Computed values

Calculations on silicon disulfide (P3₂21, #154) with GGA-PBEsol yield a volume of the unit cell (Z = 3) of 189.6 Å³.
Calculations on C15H15F3N4O2 (P-1) with r2SCAN+rVV10 yield a unit-cell volume of 726.2 Å³ and a number of formula units Z of 2.
Calculations on PdCs₂I₆ (Fm-3m, #225) with r²SCAN yield a cell volume (Z = 4) of 1535 Å³ and a volume per atom of 42.63 Å³.
With optB86b-vdW, we obtain for SbAsTe₃ (C2/m, #12) a unit cell volume of 610.7 Å³ and a number of atoms in the cell of 20.